Calculated properties

Within HSE06, Li3Zr3PdPt2Ga3 (Imm2) (remark: doubtful: it includes the strain energy of another functional's geometry) is found to have a ΔH_mix relative to LiZrPtGa (F-43m) and LiZrPdGa (F-43m) of 0.544 meV/atom.